DFT results

- Ru0.5Ti0.5 in P63/mmc, random alloy: r2SCAN (remark: The cell didn't keep the structure that is given, since the atoms of one kind of site moved 0.44 Å together, its atoms lie 0.43 Å (rms) from their sites and it was strained by 11%, so its values are those of a distorted form) mixing energy -373.6 meV atom⁻¹, symmetric Margules parameter W -1.495 eV per shared site, D_calc 8.38 g/cm³, excess volume relative to Vegard's law -1.8 %